Computed values

InGaAs2/a-Ga0.7Si0.3O1.65 interface by r2SCAN with hybrid band edges (remark: a learned potential made the glass; this method failed its lab check) -> electron barrier 1.882 eV, hole barrier 3.63 eV
KBiO2 (C2/c, no. 15) by DFT-HSE06 -> calculated least direct gap 2.72 eV, calculated band gap with spin-orbit coupling 2.69 eV
MnAuAg (I4mm, no. 107), (110) surface, 4.7 Å thick by DFT-PBEsol -> work function 4.58 eV
MnRhPuO6 (C2/c, no. 15) by DFT-HSE06 -> sizes of the largest moments within atomic spheres (Mn) 3.37 μB, sizes of the largest moments within atomic spheres (Pu) 2.40 μB, sizes of the largest moments within atomic spheres (O) 0.16 μB
Bi2Te3(0001) [R-3m] deposited on MgB7(001) [Imma] by r2SCAN+rVV10 with HSE06 band edges -> valence offset (film less substrate) 0.512 eV, conduction offset (film less substrate) -1.38 eV
BaMn3O6 (C2/m) by DFT-HSE06 -> calculated gap of one spin 3.33 eV
SrCuAlSe3 (P2_1/m, no. 11) by DFT-r2SCAN -> static dielectric constant 16.3
YIrAl (Pnma, no. 62) by revTPSS -> formation energy -0.86 eV/atom